Calculated properties

| Formula | Space group | Method | Energy above the convex hull [meV atom⁻¹] | Cohesion energy [eV/atom] | Theoretical density [g/cc] | Formation energy with SOC [eV/atom] |
|---|---|---|---|---|---|---|
| Ca3Ce2ThAs6 | C2/m | r2SCAN+rVV10 | 1 | 4.88 | 5.63 | -1.544 |